Calculations on ZnAu₂Ag₉ in P4/mmm, tetragonal with r2SCAN yield a product of resistivity and electron mean free path along the least favourable axis of 10.9 ×10⁻¹⁶ Ω m².
Calculations on Pt₉Mn₂Sc in P4/mmm, tetragonal with r2SCAN yield a product of resistivity and electron mean free path along the least favourable axis of 11.6 ×10⁻¹⁶ Ω m² and a spin polarization of the current of 12 %.
Calculations on Pd12CuAu3 in P4/mmm with r2SCAN yield a product of resistivity and electron mean free path along the least favourable axis of 9.79 ×10⁻¹⁶ Ω m² and a spin polarization of the current of 10 %.
Calculations on BaMg2NiGa in P4/mmm with r2SCAN yield a product of resistivity and electron mean free path along the least favourable axis of 41.2 ×10⁻¹⁶ Ω m² and a spin polarization of the current of 38 %.
Calculations on Y2Mg in P4/mmm with r2SCAN yield a product of resistivity and electron mean free path along the least favourable axis of 85.3 ×10⁻¹⁶ Ω m² and a spin polarization of the current of -1 %.
With r2SCAN, we obtain for ordered LaNi₂Sb₁.₅P₀.₅ in P4̄m2, tetragonal a product of resistivity and electron mean free path along the least favourable axis of 43.7 ×10⁻¹⁶ Ω m².
Calculations on Ca4Au5Si2 in P2/m with r2SCAN yield a product of resistivity and electron mean free path along the least favourable axis of 27.7 ×10⁻¹⁶ Ω m².
With r2SCAN, we obtain for Co₂ScB₂C in I4/mmm, tetragonal a product of resistivity and electron mean free path along the least favourable axis of 48.7 ×10⁻¹⁶ Ω m².
With r2SCAN, we obtain for Ca6MgZn in I4/mmm a product of resistivity and electron mean free path along the least favourable axis of 16.9 ×10⁻¹⁶ Ω m².
With r2SCAN, we obtain for WVP₄ in Cm, monoclinic a product of resistivity and electron mean free path along the least favourable axis of 45.4 ×10⁻¹⁶ Ω m² and a spin polarization of the current of -5 %.
With r2SCAN, we obtain for IrRhCaSi₂ in I4̄m2, tetragonal a product of resistivity and electron mean free path along the least favourable axis of 19.6 ×10⁻¹⁶ Ω m².
With r2SCAN, we obtain for Sc3HfAg2 in P4/mmm a product of resistivity and electron mean free path along the least favourable axis of 27.8 ×10⁻¹⁶ Ω m².
With r2SCAN, we obtain for CuTi₆Se₂ in P6̄2m, hexagonal a product of resistivity and electron mean free path along the least favourable axis of 72.7 ×10⁻¹⁶ Ω m².
Calculations on VMnRu in P3m1 with r2SCAN yield a product of resistivity and electron mean free path along the least favourable axis of 24.8 ×10⁻¹⁶ Ω m² and a spin polarization of the current of 4 %.
With r2SCAN, we obtain for InScY₃ in Cmcm, orthorhombic a product of resistivity and electron mean free path along the least favourable axis of 89.4 ×10⁻¹⁶ Ω m².
With r2SCAN, we obtain for GaPdSr in Pnma, orthorhombic a product of resistivity and electron mean free path along the least favourable axis of 23.0 ×10⁻¹⁶ Ω m².
Calculations on Ga₄CuSc₅ in P4/mmm, tetragonal with r2SCAN yield a product of resistivity and electron mean free path along the least favourable axis of 25.8 ×10⁻¹⁶ Ω m².
With r2SCAN, we obtain for GaRh₄Y₂Si₃ in P4̄m2, tetragonal a product of resistivity and electron mean free path along the least favourable axis of 31.8 ×10⁻¹⁶ Ω m².
Calculations on BiNi₄La₂Sb₃ in P4̄m2, tetragonal with r2SCAN yield a product of resistivity and electron mean free path along the least favourable axis of 32.4 ×10⁻¹⁶ Ω m².
Calculations on ZrI2Br in Ama2 with r²SCAN+rVV10 yield a product of resistivity and electron mean free path along the least favourable axis of 969 ×10⁻¹⁶ Ω m².
With r2SCAN, we obtain for AlAuTi₄C₂ in P6̄m2, hexagonal a product of resistivity and electron mean free path along the least favourable axis of 24.3 ×10⁻¹⁶ Ω m² and a spin polarization of the current of 6 %.
Calculations on Pt₃IrBa₂Sb₄ in P4̄m2, tetragonal with r2SCAN yield a product of resistivity and electron mean free path along the least favourable axis of 79.2 ×10⁻¹⁶ Ω m².
Calculations on Au₂Rh₂Ca₇ in Imm2, orthorhombic with r2SCAN yield a product of resistivity and electron mean free path along the least favourable axis of 44.3 ×10⁻¹⁶ Ω m².
Calculations on Al₆Ga₁₂Mg in R3̄m, rhombohedral with r2SCAN yield a product of resistivity and electron mean free path along the least favourable axis of 19.0 ×10⁻¹⁶ Ω m².